{"compound": "AuBe", "space_group": "P213", "system": "(100) surface", "method": "DFT (r2SCAN)", "WF [eV]": 4.75}
{"compound": "tetragonal Sr₂MgIn₁₂", "space_group": "P4/nbm", "method": "DFT (r2SCAN)", "density of states at the Fermi energy [per eV per atom]": 0.21}
{"compound": "trigonal BiPdTeO₆", "space_group": "P3̄1c", "method": "DFT (r2SCAN)", "bismuth electric field gradient (V_zz) [×10²¹ V/m²]": 10.4, "bismuth electric field gradient (EFG) asymmetry parameter": 1, "unsigned quadrupole coupling constant (QCC) of Bi [MHz]": 106, "highest pure quadrupole resonance frequency of bismuth [MHz]": 16.2, "tellurium electric field gradient (V_zz) [×10²¹ V/m²]": -3.87, "tellurium electric field gradient (EFG) asymmetry parameter": 0.89}
{"compound": "monoclinic Ba₂LaPaO₆", "space_group": "P2₁/c", "method": "DFT (r2SCAN)", "vibrational Helmholtz free energy at 50 K [meV atom⁻¹]": 43, "vibrational Helmholtz free energy at 100 K [meV atom⁻¹]": 40, "vibrational Helmholtz free energy at 200 K [meV atom⁻¹]": 23, "vibrational Helmholtz free energy at 298 K [meV atom⁻¹]": -2, "vibrational Helmholtz free energy at 600 K [meV atom⁻¹]": -122, "vibrational Helmholtz free energy at 1000 K [meV atom⁻¹]": -338}
{"compound": "BaMo2O5(SeO3)2", "space_group": "Cmc21", "method": "DFT (r2SCAN)", "barrier height for polarisation switching, upper bound [meV atom⁻¹]": 285, "polar well depth ΔE per atom (upper bound) [meV atom⁻¹]": 180, "ideal polarisation reversal field (upper limit) [MV/cm]": 350, "energy difference ΔE (non-polar reference minus polar structure) [meV atom⁻¹]": 180}
{"compound": "monoclinic Tl₂ZnBr₈", "space_group": "C2/m", "method": "r²SCAN+SOC", "VB spin splitting [meV]": 0.00, "linear spin-splitting coefficient for holes [eV Å]": 0.00, "CB spin splitting [meV]": 0.00, "SOC-induced spin-splitting parameter α (conduction band) [eV Å]": 0.00}
{"compound": "orthorhombic Cs₂WS₄", "space_group": "Pnma", "system": "(100) slab, terminated by CsS₂ over S, a half-occupied layer of W and CsS", "method": "r²SCAN+rVV10", "occupied surface-state level above the bulk VBM [eV]": 0.51, "direction-averaged surface stress (tensile positive) [N/m]": 0.1}
{"compound": "Ba3Sb", "space_group": "Pnma", "method": "r²SCAN+rVV10", "C11 [GPa]": 34.8, "C12 [GPa]": 15.0, "C13 [GPa]": 11.1, "C22 [GPa]": 25.1, "C23 [GPa]": 8.3, "C33 [GPa]": 21.3}
{"compound": "cubic CuMn₂Te₄", "space_group": "Fd3̄m", "method": "r²SCAN+rVV10", "plasma frequency [eV]": 3.19, "root-mean-square Fermi velocity [×10⁵ m/s]": 4.98, "product of resistivity and mean free path [×10⁻¹⁶ Ω m²]": 25.5, "transport spin polarisation [%]": 79}
{"compound": "monoclinic CrP₄O₁₁", "space_group": "P2₁/c", "method": "r²SCAN+U", "mean Bader basin volume V_Bader of Cr [Å³]": 10.6, "mean Bader basin volume V_Bader of P [Å³]": 3.0, "mean Bader basin volume V_Bader of O [Å³]": 16.7}
{"compound": "Sr2Ag4ZnAl3", "space_group": "P-4m2", "method": "DFT (r2SCAN)", "mean atomic volume [A^3/atom]": 22.0}
{"compound": "O1-NiO2", "space_group": "P-3m1", "system": "interstitial Ni, in equilibrium with the phases into which the crystal would decompose", "method": "r²SCAN+rVV10 with HSE06 band edges", "midgap formation energy [eV]": -0.07}